Calculated properties

ordered Cs$_{0.5}$K$_{0.5}$VN$_{2}$ (I$\bar{4}$m2, No. 119); HSE06; energy of mixing from CsVN2 and KVN2 in the Fd-3m structure -3.736 meV/atom